PBE predicts that Li3PSe2S2 in Fmm2, orthorhombic has a volume of the unit cell (Z = 4) of 694.9 Å³.

r2SCAN gives Ba17MgCr12S36 in P1, triclinic a volume of the unit cell (66 atoms) of 1571 Å³ and a volume per atom of 23.81 Å³.

MS0 gives Hf4CO3 in Pm-3m, cubic a volume of the unit cell (8 atoms) of 93.26 Å³.

r2SCAN+rVV10 predicts that HfScIr2 in P42/mmc has a volume of the unit cell of 270.9 Å³ and a number of formula units Z of 4.

r2SCAN+SOC predicts that Ti2NbC2 in C2/c, monoclinic has a volume of the unit cell (Z = 4) of 250.9 Å³.

r2SCAN predicts that Hf5Si3 in I4/mcm, tetragonal has a volume of the unit cell of 581.8 Å³, a number of atoms in the cell of 32 and a volume per atom of 18.18 Å³.

r2SCAN predicts that AgAl(SeO4)2 in P-3, trigonal has a volume of the unit cell (12 atoms) of 150.4 Å³.

r2SCAN+D3(BJ) gives alpha-sodium metaaluminate in R-3m, rhombohedral a volume of the unit cell (hexagonal axes) of 110.7 Å³ and a number of atoms in the cell of 12.

r2SCAN predicts that MgZrTa2N4 in P-3m1, trigonal has a volume of the unit cell (8 atoms) of 86.24 Å³.

PET-OMat-S (machine-learned potential) gives Ti2Ge3 in C2/m, monoclinic a volume of the unit cell of 164.4 Å³ and a number of atoms in the cell of 10.

HSE06 gives Na3In3SeS5 in P31m, trigonal a volume of the unit cell (12 atoms) of 260.1 Å³.

MACE-MPA-0 (machine-learned potential) predicts that Sn3Ge3Se2STe3 in Cm has a volume of the unit cell of 677.8 Å³ and a number of formula units Z of 2.

PBEsol gives BaZrGeO5 in C2/c, monoclinic a volume of the unit cell (Z = 4) of 475.9 Å³ and a volume per atom of 14.87 Å³.

PBE predicts that Sr2ZrHfO6 in P4/mcc, tetragonal has a volume of the unit cell of 281.1 Å³ and a number of formula units Z of 2.

PBEsol predicts that Ba3TaTi2O9 in P-3m1 has a volume of the unit cell of 193.3 Å³, a number of formula units Z of 1 and a volume per atom of 12.89 Å³.

r2SCAN gives Hf2AlB6 in P6/mmm, hexagonal a volume of the unit cell of 85.05 Å³ and a number of atoms in the cell of 9.

r2SCAN+rVV10 gives WMoSeTe2S in P3m1, trigonal a volume of the unit cell of 133.6 Å³ and a number of formula units Z of 1.

vdW-DF3-opt2 predicts that YAu2In2 in I4/mmm, tetragonal has a volume of the unit cell of 226.1 Å³, a number of formula units Z of 2 and a volume per atom of 22.61 Å³.

PBEsol gives In5AlSb6 in P-4m2 a volume of the unit cell (Z = 1) of 405.4 Å³.

PBE predicts that niobium(IV) carbide (NbC) in P-6m2, hexagonal has a volume of the unit cell (Z = 1) of 23.19 Å³.

optPBE-vdW gives CaCsSCl in R3m a volume of the unit cell (hexagonal axes) of 375.8 Å³, a number of atoms in the cell of 12 and a volume per atom of 31.32 Å³.

MACE-MPA-0 (machine-learned potential) gives Ta3CuZn2 in P4/mmm, tetragonal a volume of the unit cell (Z = 1) of 93.86 Å³.

r2SCAN gives CsTl3Sn4S6 in P2_1, monoclinic a volume of the unit cell (28 atoms) of 864.1 Å³.

PET-OMAD-S (machine-learned potential) predicts that TaWMoP3 in P3m1, trigonal has a volume of the unit cell (Z = 1) of 87.35 Å³.